Calculations on MgVP2O7 [P-1] with r2SCAN+U yield an E_form of -2.63 eV atom⁻¹. Calculations on I-42d AgGaTe2(101) on P3121 GeO2(10-10) with r2SCAN+rVV10 yield a closest atomic contact across the interface of 1.79 angstrom.